Simulation summary

r2SCAN+U run on KFeO2 (Pna21) finished: modulus of elasticity in shear = 18 GPa, Young's modulus of elasticity = 46 GPa
r2SCAN+rVV10 run on KNpTeSe (R3m), 237Np Mössbauer spectrum finished: isomeric shift of Np referred to NpAl2 = 24 mm/s
r2SCAN run on Gd3GaO6 (Cmc21), at 300 K finished: cubic anharmonicity of the forces at classical thermal amplitudes as a percentage of the harmonic term = 16, percentage contribution of four-phonon processes to the scattering of heat-carrying phonons = 5, 100 × κC/(κP + κC) = 7
r2SCAN+D3(BJ) run on ZrSSe (No. 31), two-dimensional (2D) nanosheet, thickness 1 layer finished: E_vac − E_VBM = 6.3 eV
r2SCAN run on Hf6ON (No. 148) finished: elastic constant C11 = 268 GPa, elastic constant C12 = 109 GPa, elastic constant C13 = 101 GPa, elastic constant C33 = 277 GPa, elastic constant C44 = 102 GPa, elastic constant C14 = -12.9 GPa
r2SCAN run on AgZn2Ga8 (P-1) finished: ΔHf = 0.1 eV/atom
r2SCAN run on MgLa2SiO6 (No. 148), at T = 600 K finished: cutoff frequency for 50% of the phonon heat transport in 100 nm grains = 150 cm-1, cutoff frequency for 90% of the phonon heat transport in 100 nm grains = 551 cm-1
r2SCAN+rVV10 run on LaPTe (No. 62) finished: average Bader charge of La = 1.67 e, average Bader charge of P = -0.60 e, average Bader charge of Te = -1.08 e
HSE06 run on RhSrO6I (No. 149), neutral interstitial F atom, simulation box of 27 atoms finished: calculated widest band gap in the vicinity of the Fermi level = 2.098 eV, calculated HOMO-LUMO gap = 0.674 eV, net spin magnetisation per cell = 1 μ_B, maximum site-projected spin moment = 0.294 μ_B
r2SCAN with HSE06 band edges run on beta-Ga2O3 (No. 12), substitutional Na on the Ga site, Wyck. 4i, x/a = 0.34, y/b = 0, z/c = 0.19 (remark: further charges may be stable) finished: number of unpaired electrons per defect of charge -1 = 1, number of unpaired electrons per defect of charge -2 = 0.00
r2SCAN+U+rVV10 run on TiBr3 (No. 2) finished: bulk-to-shear modulus ratio = 1.62, longitudinal acoustic velocity = 2.75 km/s, transverse sound velocity = 1.60 km/s, vm = 1.77 km/s, ΘD = 173 K, minimum phonon thermal conductivity = 0.35 W/m·K
r2SCAN run on PdZnMgF6 (No. 163) finished: Vzz(Mg) = 0.47 ×10²¹ V/m², ηQ(Mg) = 0.00, Mg quadrupolar coupling constant CQ (absolute value) = 2.26 MHz, highest zero-field quadrupole resonance frequency of the Mg nuclei = 0.677 MHz, Vzz(Zn) = 1.65 ×10²¹ V/m², ηQ(Zn) = 0.00
r2SCAN run on Ti5Se8 (No. 12) finished: bulk-to-shear modulus ratio = 1.40, longitudinal acoustic velocity = 4.69 km/s, transverse sound velocity = 2.84 km/s, vm = 3.14 km/s, ΘD = 339 K, minimum phonon thermal conductivity = 0.76 W/m·K
r2SCAN with spin–orbit coupling run on CuBiOS (No. 129), hole carriers (remark: The undoped crystal's own electrons and holes change the coefficient by 10 μV/K or more up to 10¹⁹ per cm³ at 600 K and up to 10²⁰ at 900 K, and the second set's often at heavier doping and lower temperature too. Those values, of which some even have their sign reversed, hang on the gap, and on giving electrons and holes the same relaxation time. r2SCAN usually makes a gap too narrow. HSE06 gives these bands a gap of 0.97 eV) finished: absolute Seebeck coefficient S(T = 900 K) at doping level N = 1e+18 cm⁻³ = -144 μV/K, absolute Seebeck coefficient S(T = 900 K) at doping level N = 1e+19 cm⁻³ = -89 μV/K, absolute Seebeck coefficient S(T = 900 K) at doping level N = 1e+20 cm⁻³ = 295 μV/K, absolute Seebeck coefficient S(T = 900 K) at doping level N = 1e+21 cm⁻³ = 211 μV/K
r2SCAN+rVV10 run on InAsS3 (No. 62) finished: band gap pressure coefficient = 57.0 meV/GPa, calculated volume deformation potential of the band gap aV = -1.25 eV, calculated V(∂Eg^dir/∂V) = -2.15 eV, bulk modulus of elasticity = 21.9 GPa
r2SCAN run on Pt3TcLa2Si4 (No. 115) finished: plasma frequency ωp = 3.40 eV, √⟨v_F²⟩ = 4.94 ×10⁵ m/s, figure of merit ρ0λ = 22.5 ×10⁻¹⁶ Ω m², ωp,min = 1.78 eV, plasma frequency along the direction where it is highest = 3.97 eV, resistivity–mean free path product along the best axis = 16.9 ×10⁻¹⁶ Ω m²
r2SCAN run on Ni12CrTi3 (No. 123) finished: Ti–Ni nearest-neighbor distance = 2.50 Å, Cr–Ni nearest-neighbor distance = 2.51 Å, smallest nickel–nickel separation d_min = 2.51 Å
r2SCAN+DMFT at 600 K with a fixed double counting run on Al3Co4Mn (No. 229), double counting: fixed, kelvin: 600 finished: spectral weight on magnetic ions normalised to the total at the poorer edge of the DMFT energy gap, assigned 0 if there is no gap or a broad band sets it = 0.00 %
r2SCAN run on HfPd2Si (No. 63) finished: Pd–Si nearest-neighbor distance = 2.45 Å, Hf–Si nearest-neighbor distance = 2.75 Å
r2SCAN run on Sn3Si6C (No. 44) (remark: doubtful: the k-mesh, or the interpolation on it, may be too coarse) finished: electronic DOS in a window of about ±0.2 eV centered on the Fermi energy = 0.121 states/eV per atom
r2SCAN+rVV10 run on ordered Ba3BiSb0.5P0.5 (No. 14) finished: Vzz(Bi) = -14.2 ×10²¹ V/m², ηQ(Bi) = 0.50, Bi quadrupolar coupling constant CQ (absolute value) = 145 MHz, highest zero-field quadrupole resonance frequency of the Bi nuclei = 23.6 MHz, Vzz(Sb) = 7.86 ×10²¹ V/m², ηQ(Sb) = 0.39
PBEsol run on half-Heusler IrHfSb finished: incompressibility = 169 GPa
r2SCAN run on Be3P2 (No. 141) finished: magnetic moment per atom = 0.0 μB/atom
r2SCAN with spin–orbit coupling run on ZnLaCsTe3 (No. 63), hole carriers finished: absolute Seebeck coefficient S(T = 300 K) at doping level N = 1e+18 cm⁻³ = 484 μV/K, absolute Seebeck coefficient S(T = 300 K) at doping level N = 1e+19 cm⁻³ = 292 μV/K, absolute Seebeck coefficient S(T = 300 K) at doping level N = 1e+20 cm⁻³ = 135 μV/K, absolute Seebeck coefficient S(T = 300 K) at doping level N = 1e+21 cm⁻³ = 37 μV/K